* SrIrAl4 [Pmma]: r2SCAN meta-GGA volume of the conventional unit cell (Z = 2) 238.1 Å³, volume per atom 19.84 Å³
* HfZrTaNbSn$_2$ [Ama2]: r2SCAN meta-GGA volume of the conventional unit cell 504.7 Å³, number of atoms in the cell 24
* HfS [Fm-3m]: DFT (PBE) volume of the conventional unit cell (Z = 4) 137.2 Å³
* LiCuBr2 [P-4m2]: PBE+D3 (remark: doubtful: it relaxed to a cell whose proportions differ from the given one's by over 8%) volume of the conventional unit cell (4 atoms) 87.74 Å³
* EuCu$_5$ [P6/mmm]: r2SCAN meta-GGA volume of the conventional unit cell 90.90 Å³, number of formula units Z 1
* La$_2$Pd$_3$PtSn$_4$ [P-4m2]: r2SCAN meta-GGA volume of the conventional unit cell (Z = 1) 227.6 Å³
* Li$_3$Au$_2$In$_3$ [R3m]: r2SCAN meta-GGA volume of the conventional unit cell (hexagonal axes) 432.0 Å³, number of atoms in the cell 24, volume per atom 18.00 Å³
* Na$_4$TiSnO$_6$ [C2]: DFT (PBEsol) volume of the conventional unit cell 556.1 Å³, number of atoms in the cell 48
* ZrTiMo$_2$Si$_4$ [Pmm2]: DFT (PBE) volume of the conventional unit cell 126.9 Å³, number of formula units Z 1, volume per atom 15.86 Å³
* ZrTaN [P4/nmm]: PET-OMat-S (machine-learned potential) volume of the conventional unit cell 87.47 Å³, number of atoms in the cell 6
* CaC$_2$-I [I4/mmm]: B3LYP volume of the conventional unit cell (Z = 2) 99.00 Å³
* Na3TlI4 [Cmcm]: r2SCAN+rVV10 volume of the conventional unit cell 1107 Å³, number of atoms in the cell 32
* Al$_4$As$_3$P [P-43m]: DFT (PBEsol) volume of the conventional unit cell 178.2 Å³, number of formula units Z 1
* LaAsSe$_3$ [Pna2$_1$]: r2SCAN meta-GGA volume of the conventional unit cell (20 atoms) 539.8 Å³
* V4GaAlN2 [P-6m2]: DFT (PBEsol) volume of the conventional unit cell (8 atoms) 91.07 Å³
* SnSi3C2Ge2 [Pm]: PET-MAD-S 1.6 (machine-learned potential) volume of the conventional unit cell (8 atoms) 125.3 Å³